First-principles data

formula  space group  lab value  theory  remark  calculated smallest direct gap [eV]
CsErZnTe3  Cmcm  band gap = 2.12 eV (orthorhombic, approximate)  PBE0  4f levels left out  2.80
Li2ReCl6  R-3  -  hybrid DFT (HSE06)  -  3.05